Computed values

According to r²SCAN+rVV10, Ta3Te2 (space group I4/mmm) has a calculated band gap with spin-orbit coupling of 0.00 eV.
According to r²SCAN+rVV10, In2SnTe (space group #122) has a mean Bader charge (In) of 0.45 e, a mean Bader charge (Sn) of -0.23 e and a mean Bader charge (Te) of -0.67 e.